{"compound": "ordered ZnS₀.₄Se₀.₂Te₀.₄", "space_group": "R3m", "method": "GW (G0W0@PBEsol)", "computed smallest direct gap [eV]": 1.199}
{"compound": "Cu₉In₂Ge", "space_group": "P4/mmm", "method": "r2SCAN+SOC", "volume [Å³/atom]": 13.3}
{"compound": "TaAlB₄", "space_group": "P6/mmm", "method": "r²SCAN", "permittivity at 633 nm (ε1)": 8.3, "permittivity at 633 nm (ε2)": 23}
{"compound": "NiS(02-21) [R3m] on a LaSn₃(110) [Pm-3m] substrate", "method": "r2SCAN+rVV10", "work of separation [J/m²]": 1.76, "shortest distance across [Å]": 2.57, "contact potential [eV]": 2.06}
{"compound": "double perovskite Ba₂MgWO₆", "method": "r2SCANh", "net magnetic moment [μB/atom]": 0.00}
{"compound": "MnRu3", "space_group": "P63/mmc", "method": "r²SCAN", "reflectance (450 nm) [%]": 71, "reflectance (550 nm) [%]": 68, "reflectance (633 nm) [%]": 65, "reflectance (650 nm) [%]": 64}
{"compound": "MnTiV2O6", "space_group": "P1", "method": "r2SCAN+U", "bulk modulus [GPa]": 199}
{"compound": "KRhF₆", "space_group": "R-3", "method": "PBEsol", "density of states within about 0.2 eV of the Fermi level [states/eV per atom]": 0.847, "spin polarisation near the Fermi level [%]": -99.99, "largest spin moment on one atom [μB]": 1.026}
{"compound": "GeSi3", "space_group": "P3m1", "system": "-2.4% biaxial strain in the (0001) plane", "method": "PBEsol", "volume [Å³/atom]": 19.8}
{"compound": "YAu₄Ga", "space_group": "P2/m", "method": "r²SCAN", "absorption of a small sphere in water (400 to 700 nm) [μm²/μm³]": 20, "absorption of a small sphere in water (700 to 1350 nm) [μm²/μm³]": 3.0}
{"compound": "GeSn₂", "space_group": "P3m1", "system": "[0001] axis strained uniaxially by +4.5%", "method": "SevenNet-0 (machine-learned potential)", "remark": "without LO-TO splitting", "highest zone-center phonon frequency [cm-1]": 201}
{"compound": "NiS₆F₂", "space_group": "C2/m", "method": "optB88-vdW", "computed band gap [eV]": 0.55}
{"compound": "CuSe", "space_group": "Pmmn", "system": "on the lattice of CuTe", "method": "HSE06+D3(BJ)", "lowest optical phonon at the zone centre (negative if imaginary) [cm⁻¹]": 50.19}
{"compound": "Sn2BiSbSe5", "space_group": "R3m", "method": "r2SCAN+rVV10", "formation energy [eV/atom]": -0.37}
{"compound": "GeVO₂", "space_group": "C2/m", "method": "r2SCAN+U", "electrons per atom (filled shells, Ge 4s)": 1.6, "band centre from the Fermi level (filled shells, Ge 4s) [eV]": -7.27, "electrons per atom (filled shells, Ge 4p)": 1.8, "band centre from the Fermi level (filled shells, Ge 4p) [eV]": -4.31, "electrons per atom (filled shells, V 3d)": 3.1, "band centre from the Fermi level (filled shells, V 3d) [eV]": -2.80}
{"compound": "PbZn₄Se₂Te₃", "space_group": "R3m", "system": "constrained to the CdZn₄Se₂Te₃ lattice", "method": "r²SCAN", "remark": "without LO-TO splitting", "highest zone-center phonon frequency [cm-1]": 242}
{"compound": "PdAsSe₄", "space_group": "P2/m", "method": "r2SCAN+rVV10", "mean interband ε2 from 800 to 2500 nm": 16}
{"compound": "BiScO₃ (11-20) surface", "space_group": "R3c", "system": "O-terminated, with O and O beneath", "method": "r²SCAN", "outer atoms move out from slab middle (O) [Å]": -0.50}
{"compound": "CaIrCu", "space_group": "Imma", "method": "r²SCAN", "bulk modulus [GPa]": 122}
{"compound": "In₂TeSe₂", "space_group": "I4₁md", "system": "N(Se) defect", "method": "r2SCAN+rVV10 with HSE06 band edges", "zero phonon line (electron capture at charge 0) [eV]": 1.34, "relaxation energy (electron capture at charge 0) [eV]": 0.57, "mean phonon energy (electron capture at charge 0) [meV]": 23, "lower bound on the Huang Rhys factor (electron capture at charge 0)": 25.1, "classical barrier to nonradiative capture (electron capture at charge 0) [eV]": 0.26, "emission peak if radiative (electron capture at charge 0) [eV]": 0.77}
{"compound": "In5Ga4Sn", "space_group": "Cm", "method": "r²SCAN", "elastic constant (C11) [GPa]": 57.9, "elastic constant (C12) [GPa]": 49.5, "elastic constant (C13) [GPa]": 37.1, "elastic constant (C22) [GPa]": 54.9, "elastic constant (C23) [GPa]": 26.8, "elastic constant (C33) [GPa]": 80.7}
{"compound": "Ti3V2W(PO4)6", "space_group": "R3", "method": "r2SCAN+U", "sizes of spin moments (with spin-orbit coupling, V) [μB]": 2.31, "sizes of spin moments (with spin-orbit coupling, W) [μB]": 1.42, "net spin moment (with spin-orbit coupling) [μB per formula unit]": 3.96}
{"compound": "WPt", "space_group": "Pmma", "method": "Eliashberg theory (on r2SCAN's linear response, with PBEsol's spin-orbit correction)", "Sommerfeld coefficient γ in r2SCAN, with any correction for spin-orbit coupling [mJ/(mol K²)]": 4.02, "superconducting temperature by anisotropic Eliashberg theory in r2SCAN, with any correction for spin-orbit coupling [K]": 0.3, "electron-phonon coupling λ": 0.36, "superconducting temperature by isotropic Eliashberg theory in r2SCAN, with any correction for spin-orbit coupling [K]": 0.0, "product of λ and the phonons' mean square energy in r2SCAN, with any correction for spin-orbit coupling [meV²]": 114, "logarithmic mean energy of the phonons that couple [meV]": 16.6}
{"compound": "Ca₈P₅H", "space_group": "I-4", "method": "r2SCAN shifted to the HSE06 gap", "refractive index at 589 nm (across c)": 3.06, "refractive index at 589 nm (along c)": 3.14}
{"compound": "In₀.₂₅Al₀.₇₅As₀.₉₃₇₅P₀.₀₆₂₅–Al₀.₀₆₂₅Ga₀.₉₃₇₅As heterointerface, pseudomorphic on GaAs₀.₉₃₇₅Sb₀.₀₆₂₅(001)", "method": "HSE06 + spin-orbit coupling", "electron barrier from the first layer into the second [eV]": -0.185, "hole barrier from the first layer into the second [eV]": -0.357, "computed first layer's gap [eV]": 1.852, "computed second layer's gap [eV]": 1.310}
{"compound": "LaGaOSe₂", "space_group": "Pca2₁", "method": "r²SCAN", "shear modulus [GPa]": 33.3, "Young's modulus [GPa]": 83.3, "Poisson ratio": 0.25, "density [g/cm³]": 5.76, "hydrostatic bulk modulus [GPa]": 55.7, "universal anisotropy index": 0.28}
{"compound": "LaBeThN₃", "space_group": "P2₁/m", "method": "r²SCAN", "mean electron effective mass [m_e]": 0.61}
{"compound": "Na₄Mg(SCN)₆ (2-1-12) surface", "space_group": "P-31c", "method": "r²SCAN", "surface energy [J/m2]": 0.24}
{"compound": "Na₅Er₄Si₄O₁₆F", "space_group": "I-4", "system": "at 300 kelvin", "method": "r²SCAN", "cubic forces at classical thermal displacements percent of harmonic": 14, "four phonon percent of heat carrying phonons scattering": 16, "tunnelling percent of conductivity": 28}
{"compound": "Rb2OsCl6", "space_group": "I4/mmm", "system": "189Os Mössbauer spectrum", "method": "r2SCAN+rVV10", "isomer shift against a source of ¹⁸⁹Ir (Os) [mm/s]": 0.94}
{"compound": "Cu₂Ti₃Sb(PO₄)₆", "space_group": "R3", "method": "r2SCAN+U", "energy above hull [meV/atom]": 43, "density [g/cm³]": 3.52, "formation energy with spin-orbit coupling [eV/atom]": -2.443}
{"compound": "beta-Ga2O3", "space_group": "C2/m", "system": "Fe on Ga's site, site 4i at 0.34 0 0.19, in the growth that favours it most", "method": "r2SCAN with HSE06 band edges", "formation energy with Fermi level at valence band top (charge 0) [eV]": 0.33, "formation energy with Fermi level at valence band top (charge -1) [eV]": 4.33}